Simulation summary

When MnNiPdPt [Pmmm] is calculated with r2SCAN, the color coordinate L* is 81, the color coordinate a* is -3, the b* coordinate in CIELAB colour space is -3 and the chroma (C*ab) is 4.